Computed values

Calculations on Y2Sc3Pd4Si6 [Immm] with r²SCAN yield an electron occupation of the 3p subshell per silicon atom of 3.1 and a barycentre of the filled part of the Si 3p band referenced to the Fermi energy of -3.23 eV.
Calculations on NiSO4·H2O [C2/c] with vdW-DF2 yield a spin magnetic moment of Ni of 1.61 μ_B.
With r2SCAN+rVV10, we obtain for Bi2GeSe4 [R-3m] a vibrational Helmholtz energy A_vib at 50 K of 17 meV atom⁻¹, a vibrational Helmholtz energy A_vib at 100 K of 9 meV atom⁻¹, a vibrational Helmholtz energy A_vib at 200 K of -21 meV atom⁻¹, a vibrational Helmholtz energy A_vib at 298 K of -63 meV atom⁻¹, a vibrational Helmholtz energy A_vib at 600 K of -237 meV atom⁻¹ and a vibrational Helmholtz energy A_vib at 1000 K of -527 meV atom⁻¹.
With r2SCAN+U, we obtain for CoGa2O4 [Imma] (T/K = 300) a κ_ph of 28 W/m·K, an isotope-pure lattice thermal conductivity (LTC) of 28 W/m·K, a κ_L at 100 nm grain size of 12 W/m·K, a lattice thermal diffusivity of 9.2 mm²/s, a ρc_v of 3.06 MJ/(m³ K) and a C_v-weighted anharmonic phonon linewidth as % of frequency of 1.3. In experiments on CoGa2O4 (spinel, Fd-3m), the thermal conductivity is 13.4 W/(m K) (single crystal, 298 K).